At the r²SCAN with HSE06 band edges level, a Sn atom occupying a Bi lattice site in Sr2Bi2O2Se3 (C2/m) (remark: further charges may be stable) shows an emission width at 300 K (electron capture at charge 0) of 0.38 eV.